sodium scandium neptunium selenide (Na$_2$Sc$_2$NpSe$_6$) in #12 by r²SCAN+rVV10 -> distance to the next valence band of its spin 0.02 eV
AgNiF2 in R-3m by HSE06 hybrid DFT -> sizes of the largest moments within atomic spheres (Ni) 1.74 μB, sizes of the largest moments within atomic spheres (F) 0.10 μB
silver zinc indium sulfide (AgZn$_3$InS$_5$) in #1, hole-type charge carriers by r²SCAN with spin–orbit coupling -> highest power factor over relaxation time (with a coefficient of at least 100 microvolt per K, 300 K) 6.9 ×10¹⁰ W/(m K² s)
Pt6AuZn5 in Immm by r2SCAN meta-GGA -> shear modulus 61.6 GPa, Young's modulus 167 GPa, Poisson ratio 0.36, density 16.1 g/cm³, hydrostatic bulk modulus 198 GPa, universal anisotropy index 0.82
As$_2$S$_5$(101) surface in #14 by r²SCAN+rVV10 -> surface energy 0.2 J/m²
ZrNiAl2 in Cmcm by r2SCAN meta-GGA -> bulk modulus 139 GPa
lead vanadium oxide (PbV$_6$O$_{11}$) in #12 by r²SCAN+U -> energy of formation -2.4 eV per atom
K$_4$H$_2$ClBr in #10, at a pressure of 6 GPa by WC -> lowest optical phonon at the zone centre (negative if imaginary) 44.54 cm⁻¹
Ti-Ir compound TiIr$_8$ in #139 by PET-OMat-S (machine-learned potential) -> energy of formation -0.3 eV per atom
V-W-Al compound VW$_5$Al$_2$ in #115 by r2SCAN meta-GGA -> permittivity at 633 nm (ε1) 7.1, permittivity at 633 nm (ε2) 29
potassium neptunium fluoride (K$_5$NpF$_9$) in #36, Mössbauer signal from 237Np nuclei by r2SCAN meta-GGA -> isomer shift against NpAl2 (Np) -6 mm/s
Mo-Pt compound MoPt$_4$ in #71 by r2SCAN meta-GGA -> shear modulus 115 GPa, Young's modulus 303 GPa
Sr2LuIrO6 in P21/c by r2SCAN meta-GGA -> rms displacement along one axis at 298 K (Sr) 0.090 Å, rms displacement along one axis at 298 K (Lu) 0.060 Å, rms displacement along one axis at 298 K (Ir) 0.051 Å, rms displacement along one axis at 298 K (O) 0.090 Å
Ta$_2$RhAuCo$_2$Cd$_2$ in #115, 1/1 superlattice by MS-B86bl (remark: doubtful) -> calculated band gap 0.0 eV
Nb-V-Ga compound NbVGa in #74 by r2SCAN meta-GGA -> states at the Fermi level 0.63 per eV per atom
ScSeF in #12, (001) in-plane biaxial strain of +2.25% by HSE06+D3 -> lattice constant a 9.611 Å, lattice constant b 3.822 Å, lattice constant c 6.326 Å, density 4.322 g/cm³, mean distance to the nearest neighbour 2.328 Å, shortest distance from F to its first shell of neighbours 2.179 Å